Calculated properties

When trigonal RhPt<sub>4</sub>Cu<sub>7</sub> (space group P-3m1) is calculated with HSE06, the D(E) averaged from about 0.4 eV below to about 0.4 eV above E<sub>F</sub> is 0.370 states/eV per atom, the shear modulus (VRH average) is 77.48 GPa, the Young's modulus E in the Hill approximation is 204.7 GPa, the elastic stiffness constant C<sub>11</sub> is 356.9 GPa, the elastic stiffness constant C<sub>12</sub> is 129.4 GPa and the elastic stiffness constant C<sub>13</sub> is 116.6 GPa.

We ran r2SCAN on monoclinic RhPd<sub>3</sub>Si<sub>4</sub> (space group Pm) and found that its rhodium electric field gradient (V<sub>zz</sub>) is -2.80 ×10²¹ V/m² and its asymmetry parameter of the electric field gradient at Rh is 0.03.

When AgSnO5As (space group C2/c, monoclinic) is calculated with r2SCAN, the calculated smallest direct gap is 1.24 eV and the calculated band gap in the presence of spin-orbit coupling is 1.03 eV.

We ran r2SCAN+rVV10 with HSE06 band edges on a Cs monovacancy in rhombohedral Cs<sub>2</sub>LiScCl<sub>6</sub> (space group R-3m) (site 6c at 0 0 0.29) (remark: further charges may be stable) and found that its ZPL energy for electron capture by the 0 charge state is 4.12 eV, its lattice reorganization energy λ (e⁻ capture, initial q = 0) is 1.79 eV, its average phonon energy for electron capture in charge state 0 is 29 meV, its lower limit of the Huang-Rhys parameter for electron capture at q = 0 is 60.7, its classical CC-diagram barrier to nonradiative electron trapping by a defect of charge 0 is 0.76 eV and its peak emission energy E<sub>em</sub> for electron capture at charge 0 (if radiative) is 2.34 eV.